{"compound": "AgFeP2O7", "space_group": "#14", "method": "r2SCAN+U", "Pugh's ductility index (B/G)": 2.16, "longitudinal sound velocity v_L [km/s]": 5.95, "transverse elastic wave velocity v_t [km/s]": 3.18, "mean sound speed [km/s]": 3.55, "Debye temperature θ_D [K]": 463, "κ_min [W m-1 K-1]": 1.3}
{"compound": "LaYSn", "space_group": "I4/mmm", "method": "DFT (r2SCAN)", "remark": "metallic, and in good metals electrons carry most of the heat", "Pugh's ductility index (B/G)": 1.70, "longitudinal sound velocity v_L [km/s]": 4.02, "transverse elastic wave velocity v_t [km/s]": 2.31, "mean sound speed [km/s]": 2.57, "Debye temperature θ_D [K]": 239, "κ_min [W m-1 K-1]": 0.47}
{"compound": "La-Au-Ga compound LaAu2Ga2", "space_group": "#139", "method": "DFT (r2SCAN)", "remark": "metallic, and in good metals electrons carry most of the heat", "Pugh's ductility index (B/G)": 3.08, "longitudinal sound velocity v_L [km/s]": 3.63, "transverse elastic wave velocity v_t [km/s]": 1.73, "mean sound speed [km/s]": 1.94, "Debye temperature θ_D [K]": 210, "κ_min [W m-1 K-1]": 0.52}
{"compound": "barium tantalum oxide (Ba2Ta2O7)", "space_group": "#12", "method": "DFT (r2SCAN)", "Pugh's ductility index (B/G)": 3.43, "longitudinal sound velocity v_L [km/s]": 3.69, "transverse elastic wave velocity v_t [km/s]": 1.69, "mean sound speed [km/s]": 1.90, "Debye temperature θ_D [K]": 207, "κ_min [W m-1 K-1]": 0.53}